Simulation summary

The (20-21) surface of Yb4Mg3H14 (space group P-62m) (ending in 3 H (out of 5 H) over H and, on the other side, ending in 2 H (out of 5 H) over H) was studied in r2SCAN, where its mean tensile surface stress averaged over directions equals 1.2 N/m.
the (111) cubic perovskite CsF3Yb surface (space group Pm-3m) (Yb termination above CsF3 and, on the other side, CsF3 termination above Yb) was studied in r2SCAN, where its mean tensile surface stress averaged over directions equals 0.5 N/m.